DFT results

Formula  Symmetry  System  Method  Remark  Result
AlGa<sub>8</sub>Pd<sub>6</sub>  R-3  -  DFT (PBEsol)  -  DOS within ~0.4 eV of E<sub>F</sub> 0.252 states/eV per atom
Sr3MgCu3  P21/m  neutral Cu vacancy (9-fold site), 28-atom cell  r2SCAN meta-GGA  -  DOS within ~0.4 eV of E<sub>F</sub> 0.596 states/eV per atom
Cu<sub>2</sub>SSnTe<sub>2</sub>  Imm2  -  DFT (PBEsol)  -  DOS within ~0.4 eV of E<sub>F</sub> 0.267 states/eV per atom
Mo<sub>2</sub>Ta<sub>3</sub>W<sub>3</sub>  Amm2  Bi replacing Ta (BiTa) (next to 2 Mo, 2 Ta and 4 W), 1 in 12  r2SCAN meta-GGA  -  DOS within ~0.4 eV of E<sub>F</sub> 0.562 states/eV per atom
CNb<sub>2</sub>  Pnma  Sc replacing Nb (ScNb) (site 2 of 2), 1 in 16  DFT (PBEsol)  -  DOS within ~0.4 eV of E<sub>F</sub> 0.576 states/eV per atom
Cr<sub>4</sub>V<sub>3</sub>  R3m  Ta replacing vanadium (Ta<sub>V</sub>) (site 1 of 3), 1 in 12  HSE06 hybrid DFT  -  DOS within ~0.4 eV of E<sub>F</sub> 0.545 states/eV per atom
LaPtSn<sub>2</sub>  P2<sub>1</sub>/m  -  r²SCAN+SOC  -  DOS within ~0.4 eV of E<sub>F</sub> 0.355 states/eV per atom
Cl<sub>6</sub>Cs<sub>2</sub>NaV  Fm-3m  -  r²SCAN+SOC  -  DOS within ~0.4 eV of E<sub>F</sub> 0.412 states/eV per atom; largest single-site spin moment (m<sub>max</sub>) 1.920 μB; maximum absolute site-resolved orbital moment m<sub>orb</sub> 0.107 μB
Cu2Al3  Fmmm  -  r2SCAN meta-GGA  -  DOS within ~0.4 eV of E<sub>F</sub> 0.323 states/eV per atom
Pd5CuAs  P4/mmm  neutral Cu-on-Pd antisite (12-fold site), 28-atom cell  r²SCAN+SOC  -  DOS within ~0.4 eV of E<sub>F</sub> 0.502 states/eV per atom
Hf<sub>2</sub>MoS<sub>4</sub>Se<sub>4</sub>Ta  C2/m  -  DFT-LDA  not the ground state  DOS within ~0.4 eV of E<sub>F</sub> 0.550 states/eV per atom; largest single-site spin moment (m<sub>max</sub>) 0.000 μB
Ni<sub>2</sub>PdSi<sub>3</sub>  P4mm  -  DFT (PBEsol)  -  DOS within ~0.4 eV of E<sub>F</sub> 0.301 states/eV per atom
1T-NbS<sub>2</sub>  -  Se replacing S (SeS), 5.56% Se  rVV10  doubtful: the cells may differ in a second way, such as a distortion that only some of them made, so their differences needn't come from the stated change  DOS within ~0.4 eV of E<sub>F</sub> 0.509 states/eV per atom
Sn2Pt3S2Se8  P3m1  Te substituting for S (next to 3 Pt), 1 in 6  r²SCAN+D3(BJ)  -  DOS within ~0.4 eV of E<sub>F</sub> 0.117 states/eV per atom
C<sub>2</sub>Mn<sub>2</sub>Sc  Fddd  -  HSE06 hybrid DFT  -  DOS within ~0.4 eV of E<sub>F</sub> 0.336 states/eV per atom
Co<sub>3</sub>GeSc<sub>4</sub>  P4/mmm  -  r2SCAN meta-GGA  -  DOS within ~0.4 eV of E<sub>F</sub> 0.307 states/eV per atom; spin polarisation of the electronic states near the Fermi level 31.51 %; largest single-site spin moment (m<sub>max</sub>) 1.231 μB
NbO<sub>4</sub>V  P2<sub>1</sub>/m  -  DFT (PBEsol)  -  DOS within ~0.4 eV of E<sub>F</sub> 0.335 states/eV per atom; spin polarisation of the electronic states near the Fermi level 65.31 %; largest single-site spin moment (m<sub>max</sub>) 1.517 μB
Au<sub>4</sub>GeMg<sub>5</sub>  P4/mmm  neutral Mg-site vacancy (VMg) (site 3 of 3), 40-atom cell  r2SCAN meta-GGA  -  DOS within ~0.4 eV of E<sub>F</sub> 0.264 states/eV per atom
MgPdNiIn  F-43m  Cu substituting for Pd, 25% Cu  WC  -  DOS within ~0.4 eV of E<sub>F</sub> 0.480 states/eV per atom
GeSiV<sub>2</sub>Zr<sub>2</sub>  P4mm  -  WC  -  DOS within ~0.4 eV of E<sub>F</sub> 0.526 states/eV per atom
PdPt<sub>4</sub>Yb  Cmmm  -  LAK  -  DOS within ~0.4 eV of E<sub>F</sub> 0.659 states/eV per atom
Ta5Bi  Cmmm  -  r2SCAN meta-GGA  -  DOS within ~0.4 eV of E<sub>F</sub> 0.656 states/eV per atom; maximum zone-centre vibrational frequency of the computational cell 186.2 cm^-1
Al<sub>4</sub>CoNi  P4/mmm  -  DFT-LDA  -  DOS within ~0.4 eV of E<sub>F</sub> 0.533 states/eV per atom; maximum zone-centre vibrational frequency of the computational cell 344.5 cm^-1
Hf2Ta3NbC6  P-3m1  -  DFT (PBEsol)  -  DOS within ~0.4 eV of E<sub>F</sub> 0.288 states/eV per atom; isotropic shear modulus μ (Hill approximation) 218.4 GPa; Young's modulus (Voigt–Reuss–Hill average) 530.0 GPa; elastic constant C<sub>11</sub> 584.4 GPa; elastic constant C<sub>12</sub> 153.6 GPa; elastic constant C<sub>13</sub> 185.7 GPa